| Crystal | Symmetry | Case | Theory | Result |
|---|---|---|---|---|
| Nb2HfO6 | C2/c | - | DFT (r2SCAN) | average DOS within approximately ±0.4 eV of the Fermi level 0.155 states/eV per atom |
| C20H20AsF6O4S12 | P-1 | 2 GPa | OFR2 | average DOS within approximately ±0.4 eV of the Fermi level 0.069 states/eV per atom |
| Cr3Si-type Mo3Sn | - | - | DFT (PBEsol) | average DOS within approximately ±0.4 eV of the Fermi level 0.579 states/eV per atom; G_VRH 111.8 GPa; E_VRH 289.7 GPa; elastic stiffness constant C11 428.7 GPa; elastic stiffness constant C12 139.1 GPa; elastic stiffness constant C44 94.01 GPa |
| Co6Sn5Al | Cmmm | on the lattice of Co6Ga5Al | r²SCAN+rVV10 | average DOS within approximately ±0.4 eV of the Fermi level 0.749 states/eV per atom |
| NiNb2S4Te2 | C2/m | - | DFT (r2SCAN) | average DOS within approximately ±0.4 eV of the Fermi level 0.227 states/eV per atom |
| NbIrCo4 | F-43m | neutral Co vacancy, 24-atom cell | vdW-DF-cx | average DOS within approximately ±0.4 eV of the Fermi level 1.338 states/eV per atom; near-EF spin polarization -48.35 %; net spin magnetic moment per cell 21.1 μB; maximum spin magnetic moment on a single atom 1.404 μB |
| Sr4Au4BiSb3 | P-43m | - | SG4 | average DOS within approximately ±0.4 eV of the Fermi level 0.124 states/eV per atom |
| V3Cr3W2 | R-3m | - | AM05 | average DOS within approximately ±0.4 eV of the Fermi level 0.797 states/eV per atom |